DFT results

r²SCAN+rVV10 gives rhombohedral ThCl2 (thorium chloride) in R-3m a formation energy of -2.12 eV/atom.
r²SCAN gives tetragonal LiGaO2 (lithium gallium oxide) in I-42d a formation energy of -2.19 eV/atom.
r²SCAN+D3 predicts that NaBiO2 in C2/c has a formation energy of -1.53 eV/atom.
r²SCAN gives TlAcSe2 in I41/amd a formation energy of -1.63 eV/atom.
HSEsol predicts that Cs2PdBrCl4 in P4/mmm has a formation energy of -1.41 eV/atom.
r²SCAN predicts that Ta2Fe3Al in P63/mmc has a formation energy of -0.24 eV/atom.
DFT-LDA gives Ni2Al5 in R-3m a formation energy of -0.28 eV/atom.
PBE+U gives hexagonal Gd3Pd7BC in P63/mmc a formation energy of -0.47 eV/atom.
r²SCAN+rVV10 predicts that orthorhombic Lu2ThZrSb2 (lutetium thorium zirconium antimonide) in P2221 has a formation energy of -0.78 eV/atom.
r²SCAN+rVV10 predicts that tetragonal MnBe12 intermetallic in I4/mmm has a formation energy of -0.05 eV/atom.
GGA-PBEsol gives Na4BrF3 in Pm-3m a formation energy of -2.25 eV/atom.
r²SCAN predicts that cubic CsXeF7 in P213 has a formation energy of -1.31 eV/atom.
r²SCAN+rVV10 predicts that TiGaPo in P4/nmm has a formation energy of -0.36 eV/atom.
r²SCAN predicts that trigonal BaSr2As2 (barium strontium arsenide) in P-3m1 has a formation energy of -1.35 eV/atom.
r²SCAN+rVV10 predicts that orthorhombic KNi2GeP in Pnma has a formation energy of -0.39 eV/atom.
r²SCAN predicts that tetragonal CsPt2Ga2 intermetallic in I4/mmm has a formation energy of -0.41 eV/atom.
PET-OMAD-S (machine-learned potential) gives chalcopyrite Ga0.5Al0.5As a formation energy of -0.37 eV/atom.
r²SCAN predicts that Li5B2H2 in P-6m2 has a formation energy of -0.23 eV/atom.
r²SCAN gives hexagonal Y2AcAg3O6 (yttrium actinium silver oxide) in P63/mcm a formation energy of -2.41 eV/atom.
r²SCAN gives tetragonal CsLaF4 (cesium lanthanum fluoride) in P4/mmm a formation energy of -3.96 eV/atom.
r²SCAN+rVV10 predicts that empressite (AgTe) has a formation energy of -0.05 eV/atom.
r²SCAN+U predicts that monoclinic CrSiO3(OH) in Pm has a formation energy of -2.31 eV/atom.
r²SCAN+rVV10 predicts that tetragonal BiF4 (bismuth fluoride) in P4/nbm has a formation energy of -2.16 eV/atom.
r²SCAN gives LiZrPt2 in P4/mmm a formation energy of -0.96 eV/atom.